Q: What does r2SCAN meta-GGA give for AgBO4Si (space group I-4, no. 82)?
A: The largest shear thickness coupling k2 is 0.7 %, the largest clamped film e31f is 0.31 C/m² and the largest harvesting figure is 1.6 GPa.

Q: What does r2SCAN meta-GGA give for BiMg2O6Sc (space group R3, no. 146)?
A: The largest shear thickness coupling k2 is 0.4 %, the largest clamped film e31f is 0.41 C/m² and the largest harvesting figure is 1.4 GPa.

Q: What does r2SCAN+rVV10 and r2SCAN give for AgAl2AuTe4 (space group I-4, no. 82)?
A: The largest shear thickness coupling k2 is 1.3 %, the largest clamped film e31f is 0.19 C/m² and the largest harvesting figure is 0.37 GPa.

Task: estimate the r2SCAN meta-GGA result for Bi6ZnO8(SO4)2 (space group C2).
Answer: largest shear thickness coupling k2 4.7 %, largest clamped film e31f 0.38 C/m² and largest harvesting figure 0.67 GPa

Task: estimate the r2SCAN and HSE06 result for As2O13V4 (space group P1, no. 1).
Answer: largest shear thickness coupling k2 4.2 %, largest clamped film e31f 0.85 C/m² and largest harvesting figure 5.4 GPa

Task: estimate the r2SCAN meta-GGA result for alpha-cristobalite gallium(III) phosphate.
Answer: largest shear thickness coupling k2 5.0 %, largest clamped film e31f 0.33 C/m² and largest harvesting figure 2.5 GPa

Q: What does r2SCAN meta-GGA give for CuLuS2 (space group P3m1, no. 156)?
A: The largest shear thickness coupling k2 is 1.7 %, the largest clamped film e31f is 0.36 C/m² and the largest harvesting figure is 0.95 GPa.

Task: estimate the r2SCAN meta-GGA result for tricalcium disilicate (space group Ima2, no. 46).
Answer: largest shear thickness coupling k2 3.0 %, largest clamped film e31f 0.37 C/m² and largest harvesting figure 1.7 GPa

Task: estimate the r2SCAN meta-GGA result for PrBS3 (space group Pna21).
Answer: largest shear thickness coupling k2 3.2 %, largest clamped film e31f 0.37 C/m² and largest harvesting figure 1.3 GPa

Task: estimate the r2SCAN meta-GGA result for octalithium silicate (space group P63cm, no. 185).
Answer: largest shear thickness coupling k2 0.1 %, largest clamped film e31f 0.07 C/m² and largest harvesting figure 0.07 GPa

Q: What does r2SCAN meta-GGA give for AlBiPd2Zr2 (space group I-42d, no. 122)?
A: The largest shear thickness coupling k2 is 0.2 %, the largest clamped film e31f is 0.17 C/m² and the largest harvesting figure is 0.14 GPa.

Q: What does r2SCAN meta-GGA give for Ca2GaO5Rh (space group Cmc21, no. 36)?
A: The largest shear thickness coupling k2 is 13.6 %, the largest clamped film e31f is 1.46 C/m² and the largest harvesting figure is 15.1 GPa.

Q: What does r2SCAN+U and HSE06 give for KCoPO4·H2O (space group Pc, no. 7)?
A: The largest shear thickness coupling k2 is 2.6 %, the largest clamped film e31f is 0.34 C/m² and the largest harvesting figure is 1.8 GPa.

Q: What does r2SCAN meta-GGA give for F6GeTe2Zn3 (space group C2, no. 5)?
A: The largest shear thickness coupling k2 is 6.8 %, the largest clamped film e31f is 0.45 C/m² and the largest harvesting figure is 2.4 GPa.

Task: estimate the r2SCAN+rVV10 and r2SCAN result for SSe2 (space group P21, no. 4).
Answer: largest shear thickness coupling k2 2.5 %, largest clamped film e31f 0.14 C/m² and largest harvesting figure 0.3 GPa

Q: What does r2SCAN meta-GGA give for zinc tantalate (space group P321, no. 150)?
A: The largest shear thickness coupling k2 is 0.5 %, the largest clamped film e31f is 0.84 C/m² and the largest harvesting figure is 3.1 GPa.

Task: estimate the r2SCAN+rVV10 and r2SCAN result for BaBi2MgSr (space group Cmc21, no. 36).
Answer: largest shear thickness coupling k2 13.7 %, largest clamped film e31f 0.92 C/m² and largest harvesting figure 5.0 GPa

Q: What does r2SCAN+rVV10 and HSE06 give for Mg3MnSe4 (space group Pmn21)?
A: The largest shear thickness coupling k2 is 6.0 %, the largest clamped film e31f is 0.42 C/m² and the largest harvesting figure is 2.6 GPa.

Task: estimate the PBEsol+U result for FeNbO6Rh (space group P42nm, no. 102).
Answer: largest shear thickness coupling k2 2.3 %, largest clamped film e31f 1.11 C/m² and largest harvesting figure 2.4 GPa

Q: What does r2SCAN meta-GGA give for cobaltite (cobalt arsenide sulfide)?
A: The largest shear thickness coupling k2 is 0.1 %, the largest clamped film e31f is 0.15 C/m² and the largest harvesting figure is 0.1 GPa.

Q: What does r2SCAN+rVV10 and r2SCAN give for cadmium monosulfide (space group P63mc, no. 186)?
A: The largest shear thickness coupling k2 is 5.0 %, the largest clamped film e31f is 0.43 C/m² and the largest harvesting figure is 2.3 GPa.

Q: What does r2SCAN meta-GGA give for LaO4Y (space group Cm, no. 8)?
A: The largest shear thickness coupling k2 is 0.9 %, the largest clamped film e31f is 0.42 C/m² and the largest harvesting figure is 1.3 GPa.

Task: estimate the r2SCAN+rVV10 and r2SCAN result for 4H-cadmium dibromide.
Answer: largest shear thickness coupling k2 0.1 %, largest clamped film e31f 0.02 C/m² and largest harvesting figure 0.01 GPa

Task: estimate the r2SCAN meta-GGA result for N2O5Zr4 (space group I4cm, no. 108).
Answer: largest shear thickness coupling k2 0.2 %, largest clamped film e31f 0.26 C/m² and largest harvesting figure 0.28 GPa